Calculated properties

formula & functional & remark & density [g/cm³] \\
\hline
As₂₇Ge₂₁Si₁₈Se₃₄ glass & r²SCAN+rVV10 & a learned potential made the glass & 4.27 \\